{"formula": "Ba5 O10 Ru2(10-10) surface", "sg": "P6_3/mmc, No. 194", "case": "terminated by a half-occupied layer of Ba4O2 over 2 O", "xc": "DFT (r2SCAN)", "m_loc of the uppermost Ru sites [μ_B]": 1.40}
{"formula": "nine-layer rhombohedral barium ruthenate(10-11) surface", "case": "terminated by a half-occupied layer of BaO over Ba", "xc": "DFT (r2SCAN)", "m_loc of the uppermost Ru sites [μ_B]": 1.08}
{"formula": "Cu2 Gd1 Si2(001) surface", "sg": "I4/mmm, No. 139", "case": "terminated by a half-occupied layer of Gd over Si", "xc": "DFT (r2SCAN)", "m_loc of the uppermost Gd sites [μ_B]": 7.10}
{"formula": "plutonium hexaboride(110) surface", "sg": "Pm-3m, No. 221", "case": "terminated by a half-occupied layer of PuB2 over 2 B", "xc": "DFT (r2SCAN)", "m_loc of the uppermost Pu sites [μ_B]": 4.72}
{"formula": "monoclinic NiCo2Se4(20-1) surface", "case": "terminated by Se over Co", "xc": "DFT (r2SCAN)", "m_loc of the uppermost Ni sites [μ_B]": 0.90}
{"formula": "Ag2ZnMnO4", "sg": "P2/m", "case": "(11-1) surface, ending in O over O and Ag2ZnMn", "xc": "r2SCAN+U", "m_loc of the uppermost Mn sites [μ_B]": 2.65}
{"formula": "Ba1 Ca1 Co1 N2(100) surface", "sg": "C2/m, No. 12", "case": "terminated by N over Ba", "xc": "DFT (r2SCAN)", "remark": "The ionisation energy lies outside the usual range, so it may be wrong", "m_loc of the uppermost Co sites [μ_B]": 1.58}
{"formula": "Al1 Mn2 Ta1(110) surface", "sg": "Fm-3m, No. 225", "case": "terminated by Al1 Mn2 Ta1 over Al1 Mn2 Ta1", "xc": "DFT (r2SCAN)", "m_loc of the uppermost Mn sites [μ_B]": 3.48, "m_loc of the uppermost Ta sites [μ_B]": 0.89}
{"formula": "Fe2 Te2 Y5(021) surface", "sg": "Cmcm, No. 63", "case": "terminated by Y over Y and YTe", "xc": "r2SCAN+rVV10", "m_loc of the uppermost Fe sites [μ_B]": 2.26}
{"formula": "Cu2(AsO4)Cl", "sg": "P21/m", "case": "(100) surface, ending in half a plane of Cu over Cl", "xc": "DFT (r2SCAN)", "m_loc of the uppermost Cu sites [μ_B]": 0.58}
{"formula": "S2 Yb1(10-2) surface", "sg": "P-1, No. 2", "case": "terminated by 7 S over S", "xc": "DFT (r2SCAN)", "m_loc of the uppermost Yb sites [μ_B]": 0.56}
{"formula": "Ba1 O6 Pt2(0001) surface", "sg": "P-31m, No. 162", "case": "terminated by a half-occupied layer of Ba over 3 O", "xc": "DFT (r2SCAN)", "m_loc of the uppermost Pt sites [μ_B]": 0.29}
{"formula": "K2Co(CO3)2·4H2O", "sg": "P21/c", "case": "(10-1) surface, ending in 2 H over half a plane of O4H4, O and KC", "xc": "r2SCAN+U+rVV10", "m_loc of the uppermost Co sites [μ_B]": 2.62}
{"formula": "V1 Zn3(111) surface", "sg": "P4/mmm, No. 123", "case": "terminated by V1 Zn3 over V1 Zn3", "xc": "DFT (r2SCAN)", "m_loc of the uppermost V sites [μ_B]": 2.37}
{"formula": "B1 F5 Fe1(110) surface", "sg": "C2/c, No. 15", "case": "terminated by F over BF", "xc": "r2SCAN+U", "m_loc of the uppermost Fe sites [μ_B]": 3.38}
{"formula": "Te3 Ti2(100) surface", "sg": "P2_1/m, No. 11", "case": "terminated by Te over Ti", "xc": "r2SCAN+rVV10", "m_loc of the uppermost Ti sites [μ_B]": 0.60}